Compound & Space group & Theory & Result \\
\hline
PtRhScLi & F4̄3m & OFR2 & unit cell volume (Z = 4) 235.8 Å³; volume per atom 14.74 Å³ \\
Zn₃CdLa & Cmcm & DFT (r2SCAN) & unit cell volume 417.2 Å³; number of atoms in the cell 20 \\
Ag₃BO₃-II & R3̄c & DFT (r2SCAN) & unit cell volume (hexagonal axes, Z = 6) 604.0 Å³ \\
CoIrCaSi₂ & I4̄m2 & DFT (r2SCAN) & unit cell volume 158.1 Å³; number of atoms in the cell 10 \\
α-PbO₂ & - & DFT (r2SCAN) & unit cell volume (12 atoms) 164.4 Å³ \\
CrKSe₂ & R3m & DFT (r2SCAN) & unit cell volume (hexagonal axes, 12 atoms) 283.2 Å³ \\
VB & Pnma & PET-MAD-S 1.6 (machine-learned potential) & unit cell volume (Z = 4) 72.09 Å³ \\
TlGeCl₃ & R3c & rev-vdW-DF2 & unit cell volume (hexagonal axes, 30 atoms) 870.9 Å³ \\
Sn₃Ti₂O₁₀ & P4̄2₁m & MACE-MPA-0 (machine-learned potential) & unit cell volume 354.2 Å³; number of atoms in the cell 30 \\
Cu16Ga15MoSe24S8 & P1 & DFT (r2SCAN) & unit cell volume 1343 Å³; number of atoms in the cell 64 \\
RhSb & P6₃/mmc & DFT-LDA & unit cell volume (4 atoms) 73.87 Å³; volume per atom 18.47 Å³ \\
La₂AsO₂ & C2/m & hybrid DFT (HSE06) & unit cell volume 448.6 Å³; number of formula units Z 4 \\